Simulation summary

With r2SCAN+rVV10, we obtain for IrNbTe4 (No. 10) a single-layer E_vac − E_VBM (E_vac − EF for a metal) of 4.39 eV, a work function difference ΔΦ between the two faces of a free-standing layer of 0.00 eV, a calculated Eg(monolayer) − Eg(bulk) of 0.00 eV, a net magnetic moment per unit area of a freestanding monolayer of 0 μB per nm² and an E_exf of 23.4 meV Å⁻².